Simulation summary

gold indium bismuth antimonide (Au3InBiSb) in Cmme, (2+2) SL / r2SCAN / density of states within about 0.4 eV of the Fermi level: 0.447 states/eV per atom
Ni-Al-In compound NiAlIn in F-43m / r2SCAN (remark: doubtful) / density of states within about 0.4 eV of the Fermi level: 0.385 states/eV per atom
Mn-Co compound Mn3Co in Pmmn / LDA / density of states within about 0.4 eV of the Fermi level: 1.164 states/eV per atom
calcium lanthanum platinum silicide (CaLa3Pt2Si2) in Pm / r2SCAN / density of states within about 0.4 eV of the Fermi level: 0.681 states/eV per atom
beta-TcCl3, neutral Cl self-interstitial (Cl_i), 32 atoms/cell / r2SCAN+rVV10 / density of states within about 0.4 eV of the Fermi level: 0.586 states/eV per atom
La4Ni3O8 in I4/mmm, Li substituting for Ni (site 1 of 2), 1 in 6 / r2SCAN / density of states within about 0.4 eV of the Fermi level: 0.073 states/eV per atom / spin polarisation near the Fermi level: 40.18 % / net spin moment of the cell: 3 μB / largest spin moment on one atom: 0.820 μB
Bi3Se4 in R-3m, Al substituting for Bi (site 2 of 2), 1 in 12 / r2SCAN+D3(BJ) / density of states within about 0.4 eV of the Fermi level: 0.411 states/eV per atom
niobium ruthenium oxide (NbRu3O8) in C2/m, 5 GPa / AM05 / density of states within about 0.4 eV of the Fermi level: 0.697 states/eV per atom